Calculated properties

| Formula | Space group | Functional | Result |
|---|---|---|---|
| Ni12CuAl3 | P4/mmm | r2SCAN+SOC | Cu orbital moment for magnetization along the c axis 0.008 μ_B; orbital contribution to the Cu magnetic moment with spins oriented along the a axis 0.005 μ_B |
| V2PdPt9 | P4/mmm | r2SCAN+SOC | V orbital moment for magnetization along the c axis 0.066 μ_B; orbital contribution to the V magnetic moment with spins oriented along the a axis 0.065 μ_B |
| CaCrIn$_5$ | P4/mmm | r2SCAN+SOC | Cr orbital moment for magnetization along the c axis -0.038 μ_B; orbital contribution to the Cr magnetic moment with spins oriented along the a axis -0.033 μ_B |
| ZrCoCuAl | F$\bar{4}$3m | r2SCAN+SOC | orbital moment μ$_L$ of Zr with magnetisation parallel to [1 $\bar{1}$ 1] -0.004 μ_B; orbital moment μ$_L$ of Co with magnetisation parallel to [1 $\bar{1}$ 1] 0.051 μ_B; orbital moment μ$_L$ of Zr with magnetisation parallel to [110] 0.001 μ_B; orbital moment μ$_L$ of Co with magnetisation parallel to [110] 0.056 μ_B |
| CaCrRuP$_2$ | I$\bar{4}$m2 | r2SCAN+SOC | orbital contribution to the Ru magnetic moment with spins oriented along the a axis -0.006 μ_B |
| Ca3Ni7Pd2 | R-3m | r2SCAN+SOC | Pd orbital moment for magnetization along the c axis 0.008 μ_B |
| Zr$_3$Co$_2$CuAl$_3$ | P$\bar{6}$2m | r2SCAN+SOC | Co orbital moment for magnetization along the c axis 0.041 μ_B; orbital contribution to the Co magnetic moment with spins oriented along the a axis 0.049 μ_B |
| YCoGe | P4/nmm | r2SCAN+SOC | orbital moment μ$_L$ of Co with magnetisation parallel to [1 $\bar{1}$ 0] 0.059 μ_B |
| Co2Rh9Zn | P4/mmm | r2SCAN+SOC | Co orbital moment for magnetization along the c axis 0.077 μ_B; orbital contribution to the Co magnetic moment with spins oriented along the a axis 0.079 μ_B |
| LaFeO4 | I41/amd | r2SCAN+SOC | O orbital moment for magnetization along the c axis 0.000 μ_B; orbital contribution to the O magnetic moment with spins oriented along the a axis 0.004 μ_B |
| MnCo | Imma | r2SCAN+SOC | Co orbital moment for magnetization along the c axis 0.052 μ_B; orbital contribution to the Co magnetic moment with spins oriented along the a axis 0.057 μ_B |
| La$_2$Co$_2$Te | P6$_3$/mmc | r2SCAN+SOC | Co orbital moment for magnetization along the c axis 0.075 μ_B; orbital contribution to the Co magnetic moment with spins oriented along the a axis 0.071 μ_B |
| Nb$_3$V | Fm$\bar{3}$m | r2SCAN+SOC | orbital moment μ$_L$ of V with magnetisation parallel to [1 1 $\bar{1}$] -0.047 μ_B |
| FeRhSe2 | P-4m2 | r2SCAN+SOC | orbital contribution to the Se magnetic moment with spins oriented along the a axis 0.001 μ_B; Se orbital moment for magnetization along the c axis 0.003 μ_B |
| Hf$_4$Mn$_7$Ge$_6$ | Im$\bar{3}$m | r2SCAN+SOC | orbital contribution to the Hf magnetic moment with spins oriented along the a axis -0.009 μ_B |
| Ti$_2$CrRh | P4/mmm | r2SCAN+SOC | Ti orbital moment for magnetization along the c axis -0.009 μ_B; Rh orbital moment for magnetization along the c axis 0.008 μ_B; orbital contribution to the Ti magnetic moment with spins oriented along the a axis -0.004 μ_B; orbital contribution to the Rh magnetic moment with spins oriented along the a axis 0.008 μ_B |
| FeRhS$_4$ | P2$_1$/c | r2SCAN+SOC | orbital magnetic moment of iron with spins along the b axis 0.006 μ_B |
| Ta$_5$CrMn$_4$ | P4/mmm | r2SCAN+SOC | Cr orbital moment for magnetization along the c axis -0.023 μ_B; orbital contribution to the Cr magnetic moment with spins oriented along the a axis -0.019 μ_B |